Computed values

According to r²SCAN, LaPtAuGa$_2$ in P4/nmm, No. 129 has a bulk modulus K of 115 GPa.
According to r²SCAN, SrCa$_2$WN$_4$ in Pbca, No. 61 has a bulk modulus K of 79 GPa.
According to r²SCAN+rVV10, Cu2Ag2Sn in P21/m has a bulk modulus K of 115 GPa.
According to r²SCAN, LaYS$_2$ in R$\bar{3}$m, No. 166 has a bulk modulus K of 91 GPa.